Computed values

Br1 Ca1 Ga1 O2 in C2/m / r²SCAN / E above hull 0.0 meV/atom / crystal binding energy relative to isolated atoms 4.81 eV/atom / ρ 4.32 g cm⁻³